First-principles data

| compound | space group | case | functional | remark | result |
|---|---|---|---|---|---|
| NaMgAsO4 | Pnma | - | r²SCAN | - | shortest As–O distance 1.67 Å; shortest Mg–O distance 2.04 Å; shortest Na–O distance 2.28 Å |
| monoclinic C₂H₉GaN₂ | Cc, No. 9 | - | r2SCAN + spin-orbit coupling | - | spin-orbit-induced spin splitting in the valence band 0.00 meV; conduction band spin-splitting energy 2 meV |
| monoclinic Tl₅USe₅ | C2/m, No. 12 | - | r2SCAN+rVV10 | - | unsigned on-site spin magnetic moment (U, w/ SOC) 1.28 μB |
| hexagonal HfS₂ | P6₃/mmc, No. 194 | - | r2SCAN+rVV10 | - | monolayer ionization potential 6.70 eV; single-layer electron affinity 5.08 eV; vertical distance between the top and bottom atoms of a layer 2.88 Å; single-layer strain on separation from the parent crystal 0.0 %; center-to-center distance between adjacent layers in the bulk 6.45 Å; shortest interatomic distance between layers 3.58 Å |
| tetragonal TlCu₂Se₂ | I4/mmm, No. 139 | - | r²SCAN | - | shortest Cu–Se distance 2.45 Å; shortest Tl–Se distance 3.42 Å |
| orthorhombic ZrTi₃N₂ | Amm2, No. 38 | neutral titanium-site vacancy (site 2 of 2), 24 atoms per supercell, pure elements as reference | BEEF-vdW | doubtful: it includes the strain energy of another functional's geometry | defect formation energy 3.78 eV |
| monoclinic MgGa₂Te₂Se₂ | C2, No. 5 | - | r²SCAN | - | powder d_eff 37.5 pm/V; largest nonlinear optical coefficient d with fundamental and second harmonic polarised in the same direction 55.7 pm/V; Miller's ratio 0.186 pm/V |
| monoclinic Ag₂In₂TeSe₃ | C2, No. 5 | - | r2SCAN+rVV10 | - | phonon cut-off frequency ν_max 223 1/cm; frequency of the uppermost LO branch as q → 0 223 1/cm; first moment of the normalized phonon density of states 117 1/cm; θ_D (from mean phonon frequency) 225 K; largest gap in the vibrational density of states (VDOS) 15 1/cm; vibrational zero-point energy 21.8 meV per atom |
| Na5NpO6 | C2/m | - | r²SCAN | - | C46 -2.7 GPa |
| monoclinic Sr₃Ca₅Mn₇TiO₂₄ | Cm, No. 8 | - | r2SCAN+U | - | hole effective mass along a 0.96 m_0; hole effective mass along the b axis 0.96 m_0; hole effective mass along c 14 m_0 |
| trigonal BaHgNiF₆ | P3̄1c, No. 163 | - | r2SCAN+U | - | V_zz(F) -6.19 ×10²¹ V/m²; F quadrupolar asymmetry parameter η_Q 0.51 |
| tetragonal LaNiRuP₂ | I4̄m2, No. 119 | - | r²SCAN | - | V_zz(P) 1.34 ×10²¹ V/m²; P quadrupolar asymmetry parameter η_Q 0.21 |
| cubic NaAu₃Ge | Pa3̄, No. 205 | - | r²SCAN | - | Im ε_inter at ħω = 3 eV 9.9; Im ε_inter at ħω = 5 eV 5.3 |
| trigonal Si₂GeSSe₅ | P3m1, No. 156 | - | rVV10 | - | lowest Γ-point phonon frequency excluding acoustic modes (imaginary reported as negative) 21.43 1/cm |
| monoclinic Pt₂Pd₄In | C2/m, No. 12 | - | PET-MAD-S 1.6 (machine-learned potential) | without LO-TO splitting | highest Γ-point phonon frequency 196 1/cm |
| Rb2La2CeS6 | C2/m | - | r2SCAN+rVV10 shifted to the HSE06 gap | - | long-wavelength refractive index 2.13; ε_∞ 4.54; optical constant n at 589 nm 2.28; long-wavelength Δn 0.193; birefringence (λ = 589 nm) 0.279; threshold energy for direct absorption of 1 per micrometer 2.69 eV |
| orthorhombic Lu₃TaN₄ | Cmmm, No. 65 | - | GGA-PBEsol | - | formation energy -1.78 eV atom⁻¹ |
| hexagonal Ba₂Pd₆As₃ | P6̄2m, No. 189 | - | r²SCAN | - | volume 20.8 Å³/atom |
| monoclinic Rb₃NpPu₂S₆ | C2/m, No. 12 | - | r2SCAN+rVV10 shifted to the HSE06 gap | - | long-wavelength refractive index 2.31; ε_∞ 5.31; optical constant n at 589 nm 3.00; long-wavelength Δn 0.359; birefringence (λ = 589 nm) 1.336; threshold energy for direct absorption of 1 per micrometer 2.02 eV |
| tetragonal Zr₂Nb₂Rh | I4/mmm, No. 139 | - | r²SCAN | - | critical temperature for superconductivity with Coulomb parameter μ* = 0.10 6.1 K; critical temperature for superconductivity with Coulomb parameter μ* = 0.16 3.1 K |
| ilmenite ZnSnO₃ | - | - | r²SCAN | - | magnetic moment per atom 0.00 Bohr magnetons per atom |
| tetragonal AlB₂As₃ | I4̄m2, No. 119 | - | r²SCAN | - | lowest Γ-point phonon frequency excluding acoustic modes (imaginary reported as negative) 111.6 1/cm; directionally averaged lattice thermal conductivity κ_L at 300 K 95.77 W m-1 K-1; lattice thermal conductivity perpendicular to the c axis at 300 K 110.6 W m-1 K-1; average κ_L at 300 K (isotopically pure) 97.87 W m-1 K-1 |
| monoclinic CuAu₃Sb₈ | C2/m, No. 12 | - | r²SCAN | - | mean nearest-neighbour (NN) distance of copper for a coordination number of 6 2.677 Å; mean nearest-neighbour (NN) distance of gold for a coordination number of 6 2.783 Å |
| orthorhombic Cd₃MgS₂Te₂ | Pmm2, No. 25 | +1.6% (100) biaxial strain, out-of-plane dimension fixed | DD-RSH-CAM | - | calculated smallest direct gap 1.810 eV |
| trigonal FePb₂C₆P₆ | P3̄, No. 147 | - | rVV10 | - | calculated smallest direct gap 1.143 eV |
| tetragonal InAlSe₂ | I4/mcm, No. 140 | at T = 300 K | r2SCAN+rVV10 | - | phonon thermal conductivity (κ_ph) 2.8 W m-1 K-1; monoisotopic lattice thermal conductivity 2.9 W m-1 K-1; lattice contribution to the thermal conductivity with 100 nm grains 2.4 W m-1 K-1; lattice thermal diffusivity 1.9 mm²/s; constant-volume heat capacity 1.53 MJ/(m³ K); anharmonic phonon line width in % of frequency (heat-capacity-weighted average) 3.2 |
| orthorhombic CrSCl | Pmmn, No. 59 | atomically thin sheet, 2-layer slab | vdW-DF | - | magnetic moment per atom 1.00 Bohr magnetons per atom |
| Sr2AlHO3 | I4mm | - | r²SCAN | - | in-plane electron effective mass m*_ab 1.0 m_0; c-axis electron effective mass 46 m_0 |
| anticotunnite Li₂S | - | biaxially strained by -1% in the (100) plane | PET-OMat-S (machine-learned potential) | - | E_strain 0.843 meV per atom; ⟨σ_∥⟩ (tension positive) -0.944 GPa |
| tetragonal Y₂MgPt₃Ga₄ | P4̄m2, No. 115 | - | r²SCAN | - | unscreened Drude plasma frequency ħω_p 4.88 eV; lowest bare plasma energy over all polarisations 2.78 eV; lowest plasmon energy 14.57 eV; plasmonic FOM (−Re ε/Im ε) at 633 nm 0.77; solar-weighted absorptance of an optically thick sample 36 %; visible light transmittance of a 10 nm film 39 % |
| cubic NiPdGaAl | F4̄3m, No. 216 | - | r2SCAN+rVV10 | - | volume 13.0 Å³/atom |
| cubic Y₂AgAl | Fm3̄m, No. 225 | - | r²SCAN | - | calculated energy band gap 0.00 eV |